DFT results

compound  symmetry  case  method  remark  result  measured
Ag4ZnPd3O8  C2/m  -  HSE06 hybrid DFT  -  sizes of the largest moments within atomic spheres (Pd) 0.56 μB  -
Ti₃Nb₃B₄  Amm2  -  r2SCAN meta-GGA  -  nearest neighbours (B–B) 1.80 Å; nearest neighbours (Ti–B) 2.41 Å; nearest neighbours (Nb–B) 2.42 Å  -
CsOH·3H2O  P21/c  (001) surface, ending in H over H  r2SCAN+rVV10  -  outer atoms move out from slab middle (H) 0.26 Å  -
Mo₄CrMn₃  P4/mmm  -  r2SCAN meta-GGA  doubtful  volume 14.1 Å³ per atom  -
K₃Pr₂SmO₆  C2/m  -  r2SCAN meta-GGA  4f levels left out  energy above hull 2 meV/atom; density 5.02 g/cm³  -
Na4GeO3  Cc  -  r2SCAN meta-GGA  -  calculated band gap 2.24 eV  -
FrRb₂PdF₅  P4/mbm  -  r2SCAN meta-GGA  -  energy above hull 0.0 meV/atom; density 5.32 g/cm³; formation energy with spin-orbit coupling -2.491 eV/atom  -
Mg3ScTe4  Cmmm  -  HSE06 hybrid DFT  -  density of states within about 0.2 eV of the Fermi level 0.322 states/eV per atom  -
IrPt₆Zn  C2/m  -  r2SCAN meta-GGA  -  field gradient Vzz (Zn) -0.29 ×10²¹ V/m²; field gradient's asymmetry (Zn) 0.15; quadrupole coupling size (Zn) 0.858 MHz; highest NQR line (Zn) 0.256 MHz  -
GaSbO4  I41md  -  r2SCAN meta-GGA  -  energy above hull 0.0 meV/atom; cohesive energy 4.59 eV/atom; density 6.58 g/cm³; formation energy with spin-orbit coupling -1.790 eV/atom  GaSbO4 (rutile, P42/mnm): density = 6.54 g/cm³
SrTaF₇  P2₁/m  holes  HSE06 with spin–orbit coupling  The holes are so heavy that they may hop rather than move in bands, which the calculation assumes  highest power factor over relaxation time (300 K) 8.2 ×10¹⁰ W/(m K² s); highest power factor over relaxation time (600 K) 15 ×10¹⁰ W/(m K² s); highest power factor over relaxation time (900 K) 15 ×10¹⁰ W/(m K² s)  -
lead telluride (111)/sodium sulfide (111) heterointerface  -  -  r2SCAN+rVV10 with HSE06 band edges  -  valence offset (film less substrate) 1.36 eV; conduction offset (film less substrate) -1.84 eV  -
Y₃Cu₂Ga  P-3m1  -  r2SCAN meta-GGA  -  permittivity at 633 nm (ε1) 0.83; permittivity at 633 nm (ε2) 14  -
RbHgGaF₆  P312  -  HSE06 hybrid DFT  -  calculated least direct gap 5.19 eV; calculated band gap with spin-orbit coupling 5.02 eV; calculated least direct gap with spin-orbit coupling 5.03 eV  -
Ti₂Ga₃Al  I-4m2  spin-orbit: if heavy  r2SCAN meta-GGA  -  logarithmic mean energy of the phonons that couple 22.8 meV; product of λ and the phonons' mean square energy in r2SCAN, with any correction for spin-orbit coupling 123 meV²  -
ScAu6Zn8  R-3  -  r2SCAN meta-GGA  -  interband ε2 (3 eV) 13; interband ε2 (5 eV) 4.8  -
lithium hexafluoroarsenate  Fm-3m  -  HSE06 hybrid DFT  -  lowest optical phonon at the zone centre (negative if imaginary) -40.73 cm⁻¹  -
Ti₄NbCo  C2/m  -  r2SCAN meta-GGA  -  net magnetic moment 0.06 μB per atom  -
K₄FeOsRu₂O₁₂  R3m  -  GAM  doubtful  net magnetic moment 0.31 μB per atom  -
AlTaS4  P2/m  holes  HSE06 with spin–orbit coupling  -  Seebeck coefficient at 900 K (doping 1e+18 per cm³) -113 μV/K; Seebeck coefficient at 900 K (doping 1e+19 per cm³) 265 μV/K; Seebeck coefficient at 900 K (doping 1e+20 per cm³) 306 μV/K; Seebeck coefficient at 900 K (doping 1e+21 per cm³) 150 μV/K  -
arsenic oxytrifluoride  P1  -  r2SCAN+rVV10 and r2SCAN  signs depend on the cell's orientation  piezoelectric stress coefficient (e21) 0.04 C/m²; piezoelectric stress coefficient (e22) 0.25 C/m²; piezoelectric stress coefficient (e23) 0.03 C/m²; piezoelectric stress coefficient (e24) 0.04 C/m²; piezoelectric stress coefficient (e25) 0.00 C/m²; piezoelectric stress coefficient (e26) 0.00 C/m²  -
Y₃TaO₇(100) with an aluminum niobate (110) overlayer  -  -  r2SCAN+rVV10  -  work of separation 1.24 J/m²; shortest distance across 1.90 Å; interface dipole 1.47 eV  -
TiVRhAl  F-43m  -  r2SCAN meta-GGA  -  site moments (Ti) 0.23 μB; site moments (V) 2.26 μB; site moments (Rh) 0.06 μB  -
MgPd₄Sn₃  I4/mmm  -  r2SCAN meta-GGA  -  states at the Fermi level per eV per atom of its element (Pd 4d) 0.18; states at the Fermi level per eV per atom of its element (Sn 5s) 0.13; states at the Fermi level per eV per atom of its element (Sn 5p) 0.39  -
Ca₃BiN  P6₃/mmc  at 600 K  r2SCAN+rVV10  -  median free path (heat carriers) 9.1 nm; median speed (heat carriers) 2.9 km/s; median lifetime (heat carriers) 2.4 ps  -
ZnBeSe₂  Pmn2₁  -  r2SCAN shifted to the HSE06 gap  -  refractive index at long wavelengths 2.42; electronic permittivity 5.84; refractive index at 589 nm 2.53; birefringence at long wavelengths 0.035; birefringence at 589 nm 0.042; Abbe number 18  -
Ag₂ZnGeTe₄  I-4  -  r2SCAN meta-GGA  -  formation energy -0.22 eV per atom  -
Ru₃PtGa₄  Pmmm  -  r2SCAN meta-GGA  metallic, and in good metals electrons carry most of the heat  bulk over shear modulus 2.24; longitudinal sound speed 5.45 km/s; transverse sound speed 2.88 km/s; mean sound speed 3.22 km/s; Debye temperature 401 K; minimum lattice thermal conductivity 1.1 W/(m K)  -
MgGa₂Te₄  I-42m  -  r2SCAN+rVV10  -  highest phonon frequency 273 cm-1; highest longitudinal phonon frequency at gamma 273 cm-1; mean phonon frequency 137 cm-1; Debye temperature of the mean phonon frequency 263 K; widest phonon gap 38 cm-1; zero point energy 25.5 meV/atom  -
V3Mn6AlGa2  Immm  -  r2SCAN+rVV10  doubtful: it includes the strain energy of another functional's geometry  formation energy -0.36 eV per atom  -
rubidium tetrafluoroferrate(III)  Pbcm  -  r2SCAN+U  -  nearest neighbours (Fe–F) 1.87 Å; nearest neighbours (Rb–F) 2.79 Å  -
Rh₂ZnAl  Fm-3m  -1% uniaxial strain along [001]  HISS  -  volume 13.0 Å³ per atom  -